C2 Ge2 Si3 Sn1 (No. 8)
functional: GGA-PBEsol
ΔHf: 0.29 eV per atom

Ce1 Ge1 S4 Tl2 (No. 10)
functional: r²SCAN+rVV10
ΔHf: -0.98 eV per atom

Cl6 In1 K1 Sr1 (No. 163)
functional: r²SCAN+rVV10
ΔHf: -2.12 eV per atom

Mg3 Rh4 Ti1 (No. 166)
functional: r²SCAN
ΔHf: -0.69 eV per atom